DFT results

Calculations on Zn3Ta2O8 (#15) with r²SCAN0 yield a cell volume (52 atoms) of 629.2 Å³ and a volume per atom of 12.10 Å³.
With r²SCAN+rVV10, we obtain for C14H15NO2 (#2) a cell volume of 537.6 Å³ and a number of atoms in the cell of 64.
Calculations on Ba2RhAgN (#123) with mBEEF yield a cell volume V of 128.1 Å³ and a number of formula units Z of 1.
Calculations on KMn2ScS4 (#164) with r2SCAN meta-GGA yield a volume of the unit cell (Z = 1) of 178.2 Å³.